Computed values

Formula; Space group; Case; Theory; Remark; Result
TiMgB2O6; R-3, rhombohedral; temperature: 300; Boltzmann equation in PET-MAD, on a structure that the potential relaxed and DFT didn't; -; "orientationally averaged κ_ph at T = 300 K from the BTE with MLIP force constants 10.89 W m-1 K-1; highest principal lattice thermal conductivity at 300 K from the Peierls–Boltzmann equation with a machine-learned force field 12.13 W m-1 K-1; lattice thermal conductivity along the least conductive direction at 300 K (BTE, machine-learned potential) 8.39 W m-1 K-1; ratio of κ_L along the most conductive direction to that along the least conductive at 300 K (Boltzmann transport, ML interatomic potential) 1.45; mean lattice contribution to the thermal conductivity at 300 K with all elements monoisotopic (Boltzmann equation, machine-learnt potential) 11.15 W m-1 K-1; avg. phonon linewidth/frequency (300 K, BTE, ML potential) 1.15 %"
Ta3P6TeO24; R3, rhombohedral; -; r²SCAN; -; total spin moment (SOC included) 0.92 μB per formula unit
VFe4Ni3; Immm; -; r²SCAN; -; "average atomic basin volume of vanadium from Bader analysis 9.5 Å³; average atomic basin volume of iron from Bader analysis 11.5 Å³; average atomic basin volume of nickel from Bader analysis 12.3 Å³"
GaIn2NSb2; P3m1, trigonal; -; MS1; -; theoretical band-gap energy 0.0 eV
OsEu2H5; I4mm, tetragonal; -; r²SCAN; -; "volumetric mass density 8.13 g/cm³; energy relative to competing phases 65 meV/atom; cohesive energy of the solid 3.59 eV/atom; density of states at the Fermi level 0.47 per eV per atom"
ThP2S6; P42/m, tetragonal; -; r2SCAN+rVV10; -; "number of electrons in occupied 6d states per Th atom 2.2; number of electrons in occupied 5f states per Th atom 0.6; occupied Th 5f band centre relative to the VBM -1.27 eV; number of electrons in occupied 3p states per P atom 2.9; number of electrons in occupied 3p states per S atom 4.4; occupied S 3p band centre relative to the VBM -2.05 eV"
LaMgZn2Si2; P-3m1; -; r²SCAN; -; formation energy -0.4 eV/atom
RuThSi3; I4mm, tetragonal; (101) slab; r²SCAN; -; surface energy σ 1.7 J m⁻²
ReSTe; F-43m; -; rSCAN; doubtful: it includes the strain energy of another functional's geometry; formation energy -0.4 eV/atom
HgAs; R-3m, rhombohedral; -; r2SCAN+rVV10; -; "number of electrons in occupied 5d states per Hg atom 10; occupied Hg 5d band centre relative to the VBM -6.17 eV; number of electrons in occupied 4s states per As atom 1.8; occupied As 4s band centre relative to the VBM -10.61 eV; number of electrons in occupied 4p states per As atom 3.2; occupied As 4p band centre relative to the VBM -3.72 eV"
ScV(PO4)2; C2/m; -; r2SCAN+U; -; "average on-site force constant of Sc 229 N/m; average on-site force constant of V 320 N/m; average on-site force constant of P 988 N/m; average on-site force constant of O 348 N/m"
TiHfOS; P-3m1, trigonal; -; HISS; -; theoretical band-gap energy 0.0 eV
AlHg2CuS4; I-42m, tetragonal; -; a fit to the RPA's screening (on r2SCAN's bands); -; reciprocal screening length 1.24 Å⁻¹
GaRhCo2Sc4; R-3m, rhombohedral; -; r²SCAN; -; "EFG tensor eigenvalue V_zz for Co -0.69 ×10²¹ V/m²; η of the EFG at Co 0.00; magnitude of C_Q(Co) 6.98 MHz; highest zero-field quadrupole resonance frequency of the Co nuclei 1.50 MHz; EFG tensor eigenvalue V_zz for Rh 1.64 ×10²¹ V/m²; η of the EFG at Rh 0.00"
monoclinic HfO2; -; manganese interstitial (Mn_i); r2SCAN with HSE06 band edges; further charges may be stable; "(+/−) charge transition level above the VBM 4.67 eV; (+/−) charge transition level below the CBM 1.02 eV; (−/2−) charge transition level above the VBM 5.33 eV; (−/2−) charge transition level below the CBM 0.36 eV"
Pd6ZrSr; P4/mmm, tetragonal; -; r²SCAN; -; resistivity–mean free path product along the worst axis 23.2 ×10⁻¹⁶ Ω m²
IrGaS; Pmn21, orthorhombic; (011) slab, terminated by a half-occupied layer of Ga, with S beneath, from the bulk band edges; HSE; -; valence band maximum below the vacuum level 4.9 eV
Zn4OF6; P42/nmc; -; r²SCAN; -; "convex hull distance ΔE_hull 41 meV/atom; cohesive energy of the solid 3.65 eV/atom; volumetric mass density 5.45 g/cm³"
Y2InAl; P4/mmm; -; r²SCAN; -; "shear modulus 29.4 GPa; E-modulus 76.4 GPa; ν 0.30; volumetric mass density 5.31 g/cm³; modulus of hydrostatic compression 63.9 GPa; Ranganathan–Ostoja-Starzewski anisotropy index 4.9"
Al2NiCa; Cmcm, orthorhombic; -; r²SCAN; -; "small-sphere absorption in water over the 400–700 nm range 20 μm²/μm³; small-sphere absorption in water over the 700–1350 nm range 7.2 μm²/μm³"
GaIn5As2Sb4; Cm, monoclinic; -; vdW-DF3-opt1; -; theoretical band-gap energy 0.0 eV
Na3Li3MnBr8; R-3m; -; r2SCAN+U+rVV10; -; "η of the EFG at Mn 0.00; magnitude of C_Q(Mn) 3.33 MHz; highest zero-field quadrupole resonance frequency of the Mn nuclei 0.998 MHz"
V3ZrB4; Pmm2, orthorhombic; -; PET-OMat-S (machine-learned potential); without LO-TO splitting; ω_max(Γ) 850 1/cm
Mo2CuAl9; P312; -; PBEsol+DMFT; -; "largest paramagnetic-state d-shell local moment at long times 0.379 μ_B; largest instantaneous d-shell magnetic moment 1.781 μ_B"
sphalerite-type CdTe; -; sodium-phosphorus pair (NaCd–PTe); r²SCAN; -; (−/2−) charge transition level above the VBM 0.82 eV
AsS; C2/m; -; r2SCAN+rVV10; -; theoretical direct gap E_g^dir 0.55 eV
C11H17Br2InN4OS; P-1, triclinic; -; r2SCAN+rVV10; -; "average QTAIM charge of N -1.05 e; average QTAIM charge of H 0.09 e; average QTAIM charge of In 1.65 e; average QTAIM charge of C 0.34 e; average QTAIM charge of O -1.20 e; average QTAIM charge of S -0.27 e"
Cu3PbTeO7; Pnma, orthorhombic; -; r²SCAN; -; "conduction-band effective mass along b 0.86 m0; effective electron mass in the c direction 5.0 m0; electron effective mass along [100] 21 m0"
WY2O6; P212121, orthorhombic; oxygen vacancy defect (VO), Wyckoff 4a (0.08, 0.84, 0.03), at the chemical potential limit that most favors the defect; r2SCAN with HSE06 band edges; further charges may be stable; "defect formation energy at the valence band maximum (q = +2) -5.30 eV; defect formation energy at the valence band maximum (q = +1) -1.34 eV; defect formation energy at the valence band maximum (q = 0) 2.63 eV"
Y4CN; Imma; -; r²SCAN; -; "convex hull distance ΔE_hull 40 meV/atom; cohesive energy of the solid 5.64 eV/atom; volumetric mass density 4.83 g/cm³"
Ba3In2P4O16; P21/c, monoclinic; -; r²SCAN; -; "average phonon frequency of the Ba atoms 95 1/cm; average phonon frequency of the In atoms 174 1/cm; average phonon frequency of the P atoms 640 1/cm; average phonon frequency of the O atoms 493 1/cm"
Zn7S5Te2; Cm, monoclinic; neutral zinc-on-tellurium antisite (ZnTe) (site 1 of 2), vs. pure elements, 28 atoms/cell; LDA; doubtful: it includes the strain energy of another functional's geometry; E_form 3.6 eV